| compound | symmetry | theory | remark | magnetic moment [μB/formula unit] |
|---|---|---|---|---|
| NaCu3Te2 | R-3m | HSE06 | - | 0.00 |
| Sr₃LaTi₄N₈ | P2₁/m | r2SCAN | - | 0.00 |
| AgMg₂(PO₄)₂ | P2₁/c | r2SCAN | the magnetic order is undecided | 1.00 |
| InGa₃N₄ | P4̄3m | HSE06 | - | 0.00 |
| V₁₅MoFe₄ | P4/mmm | r2SCAN | - | 0.95 |
| Ru₂AgGe | P6₃/mmc | r2SCAN | the magnetic order is undecided | 0.65 |
| plutonium(III) chloride | P6₃/mmc | PBEsol+SOC | another spin order may be lower | 4.66 |
| Lu₂PSe | R3̄m | r2SCAN+rVV10 | - | 0.00 |
| Mn₃FeAl₄ | P4/mmm | r2SCAN | - | 0.59 |
| TlSe-type thallium indium telluride | - | r2SCAN+rVV10 | - | 0.00 |
| NiVTe₂ | Pmna | r2SCAN+rVV10 | - | 0.00 |
| MgRhIrO6 | P-31c | r2SCAN | - | 2.64 |
| MnGa₂ | P4/mmm | LDA | other calculations of this phase find no net moment | 1.31 |
| Ni₃Ga₄Ge₃ | Im3̄m | r2SCAN | - | 0.00 |
| Ta₂W₂O₉ | C2/m | r2SCAN+U | - | 0.00 |
| boron nitride | P6₃mc | HSE06 | - | 0.00 |